At the r2SCAN level, Sr3Ga2O5Cl2 (P212121) shows an average Bader charge of Sr of 1.64 e, an average Bader charge of Ga of 1.90 e, an average Bader charge of O of -1.41 e and an average Bader charge of Cl of -0.84 e.

At the r2SCAN+rVV10 level, a random alloy of PtTeSe (P-3m1) shows a mean nearest-neighbor Pt–Te bond distance of 2.67 angstrom and a mean nearest-neighbor Pt–Se bond distance of 2.55 angstrom.

According to r2SCAN, CuNi₄Y₂Sb₃ (P-4m2) has an electronic density of states at the Fermi level N(E_F) of 0.51 per eV per atom.

According to HSE06, Na3MnF6 (P21/c) has a calculated E_gap of 3.60 eV.

At the r2SCAN+rVV10 level, C₁₂H₁₂N₂S₂ (P2₁/c) shows an energy above the ground-state hull of 188 meV atom⁻¹, a cohesion energy of 4.88 eV per atom and a D_calc of 1.50 g cm⁻³.

According to HSE06 with r2SCAN's spin-orbit shift, a Mo₀.₇₅W₀.₂₅Te₂/WS₂ heterobilayer has a calculated band gap E_g of WS₂ of 2.044 eV and a calculated band gap E_g of Mo₀.₇₅W₀.₂₅Te₂ of 1.328 eV.

At the r2SCAN level, SrSO₃ (P2₁/m) (at a temperature of 600 K) shows a phonon frequency below which 50% of the heat is carried for a grain size of 100 nm of 74 1/cm and a phonon frequency below which 90% of the heat is carried for a grain size of 100 nm of 206 1/cm.

At the HSE06 level, Na2SrCaSb2 (P-4m2) (3 + 3 superlattice) shows a ΔH_f of -0.88 eV per atom.